Computed values

nickel metavanadate (NiV2O6) (#15) | r2SCAN+U | heat capacity at constant volume (50 K) 26.1 J/(mol K) | heat capacity at constant volume (100 K) 72.9 J/(mol K) | heat capacity at constant volume (200 K) 131.4 J/(mol K) | heat capacity at constant volume (298 K) 162.9 J/(mol K) | heat capacity at constant volume (600 K) 202.5 J/(mol K) | heat capacity at constant volume (1000 K) 216.0 J/(mol K)
Ba2Ag(PO4)2 (#12) | r2SCAN | heat capacity at constant volume (50 K) 60 J/(mol K) | heat capacity at constant volume (100 K) 122 J/(mol K) | heat capacity at constant volume (200 K) 190 J/(mol K) | heat capacity at constant volume (298 K) 230 J/(mol K) | heat capacity at constant volume (600 K) 289 J/(mol K) | heat capacity at constant volume (1000 K) 309 J/(mol K)
AgCu4F7 (#44) | r2SCAN | heat capacity at constant volume (50 K) 82 J/(mol K) | heat capacity at constant volume (100 K) 160 J/(mol K) | heat capacity at constant volume (200 K) 234 J/(mol K) | heat capacity at constant volume (298 K) 264 J/(mol K) | heat capacity at constant volume (600 K) 289 J/(mol K) | heat capacity at constant volume (1000 K) 295 J/(mol K)
VCo3 (#221) | r2SCAN | heat capacity at constant volume (50 K) 13.6 J/(mol K) | heat capacity at constant volume (100 K) 51.2 J/(mol K) | heat capacity at constant volume (200 K) 82.8 J/(mol K) | heat capacity at constant volume (298 K) 91.6 J/(mol K) | heat capacity at constant volume (600 K) 97.6 J/(mol K) | heat capacity at constant volume (1000 K) 99.2 J/(mol K)